DFT results

Formula, Symmetry, Theory, Result
UMoB4, P6/mmm, r2SCAN meta-GGA, unit cell volume 59.10 Å³; number of atoms in the cell 6; volume per atom 9.850 Å³
ZrNbTaAu2, Cmcm, PET-MAD-S 1.6 (machine-learned potential), unit cell volume 369.9 Å³; number of atoms in the cell 20
Al4P3As, Amm2, GFN1-xTB (tight binding), unit cell volume (16 atoms) 342.7 Å³; volume per atom 21.42 Å³
Ni3CdBiS2, R-3m, DFT (PBEsol), unit cell volume (hexagonal axes) 340.8 Å³; number of formula units Z 3
GaAl3N4, Pm, r2SCAN meta-GGA, unit cell volume 85.20 Å³; number of atoms in the cell 8; volume per atom 10.65 Å³
Ga2SnGeS6, Fdd2, B3LYP, unit cell volume 4259 Å³; number of atoms in the cell 160
Sc2AlN3, I4/mmm, PET-OMAD-S (machine-learned potential), unit cell volume 123.9 Å³; number of formula units Z 2; volume per atom 10.33 Å³
Ba2Ni2Zn, Immm, r2SCAN meta-GGA, unit cell volume 255.2 Å³; number of formula units Z 2